Mg-Cu-Sn compound MgCuSn (F-43m); DFT-r2SCAN; lowest plasma energy ħω_p over all polarisations 7.10 eV; solar absorptance of a flat surface 32 %; localised surface plasmon Q factor (−ε_1/ε_2) for 555 nm light 0.00; reflectance at 555 nm 19 %; visible light transmittance of a film 10 nm thick 69 %; reflectance contrast between polarisations at 555 nm 0 points
CsCl-type RuGa; DFT-r2SCAN; lowest plasma energy ħω_p over all polarisations 7.60 eV; solar absorptance of a flat surface 35 %; localised surface plasmon Q factor (−ε_1/ε_2) for 633 nm light 0.00; reflectance at 633 nm 27 %; visible light transmittance of a film 10 nm thick 49 %; reflectance contrast between polarisations at 633 nm 0 points
K9Ca3Rh4Si4 (potassium calcium rhodium silicide) (P4/nmm); DFT-r2SCAN; lowest plasma energy ħω_p over all polarisations 2.39 eV; solar absorptance of a flat surface 41 %; localised surface plasmon Q factor (−ε_1/ε_2) for 633 nm light 1.00; reflectance at 633 nm 53 %; visible light transmittance of a film 10 nm thick 73 %; reflectance contrast between polarisations at 633 nm 33 points
Pd5Hg4Sb (palladium mercury antimonide) (P4/mmm), wavelength: 633, thickness: 10; DFT-PBEsol; lowest plasma energy ħω_p over all polarisations 4.42 eV; reflectance at 633 nm 58 %; localised surface plasmon Q factor (−ε_1/ε_2) for 633 nm light 0.48; lightness L* 78; CIELAB a* 1; b* (yellowness/blueness) 7
SrPbI (strontium lead iodide) (P4/nmm); r2SCAN+rVV10; lowest plasma energy ħω_p over all polarisations 0.33 eV; solar absorptance of a flat surface 41 %; localised surface plasmon Q factor (−ε_1/ε_2) for 633 nm light 0.79; reflectance at 633 nm 67 %
Na-Sr-Mg-Rh compound NaSr3Mg4Rh2 (Pm), wavelength: 633, thickness: 10; DFT-r2SCAN; lowest plasma energy ħω_p over all polarisations 2.88 eV; intermediate-to-maximum principal plasma frequency ratio 0.94; reflectance at 633 nm 60 %; localised surface plasmon Q factor (−ε_1/ε_2) for 633 nm light 0.75; lightness L* 81; CIELAB a* 0.00
BaOs2B2 (barium osmium boride) (I4/mmm), wavelength: 633, thickness: 10; DFT-PBEsol; lowest plasma energy ħω_p over all polarisations 1.08 eV; intermediate-to-maximum principal plasma frequency ratio 1; reflectance at 633 nm 36 %; localised surface plasmon Q factor (−ε_1/ε_2) for 633 nm light 0.00; lightness L* 66; CIELAB a* 1
Ca-Pd-Cd compound Ca2Pd2Cd (Immm), wavelength: 633, thickness: 10; DFT-PBE; lowest plasma energy ħω_p over all polarisations 4.43 eV; reflectance at 633 nm 54 %; localised surface plasmon Q factor (−ε_1/ε_2) for 633 nm light 0.40; lightness L* 77; CIELAB a* 1; b* (yellowness/blueness) 7
MgRh6P4 (magnesium rhodium phosphide) (P-6m2), wavelength: 633, thickness: 10; DFT-PBE; lowest plasma energy ħω_p over all polarisations 2.55 eV; reflectance at 633 nm 47 %; localised surface plasmon Q factor (−ε_1/ε_2) for 633 nm light 0.00; lightness L* 74; CIELAB a* 0.00; b* (yellowness/blueness) -2
SrGaN (strontium gallium nitride) (P4/nmm); DFT-r2SCAN; lowest plasma energy ħω_p over all polarisations 2.00 eV; solar absorptance of a flat surface 59 %; localised surface plasmon Q factor (−ε_1/ε_2) for 633 nm light 0.00; reflectance at 633 nm 38 %; visible light transmittance of a film 10 nm thick 62 %
SrNb3O6 (P-62m); DFT-r2SCAN; lowest plasma energy ħω_p over all polarisations 0.10 eV; solar absorptance of a flat surface 79 %; localised surface plasmon Q factor (−ε_1/ε_2) for 633 nm light 0.00; reflectance at 633 nm 20 %
Li-Hg compound Li7Hg (Pm-3), wavelength: 555, thickness: 10; DFT-PBEsol; lowest plasma energy ħω_p over all polarisations 5.32 eV; intermediate-to-maximum principal plasma frequency ratio 1; reflectance at 555 nm 85 %; localised surface plasmon Q factor (−ε_1/ε_2) for 555 nm light 3.36; lightness L* 94; CIELAB a* -4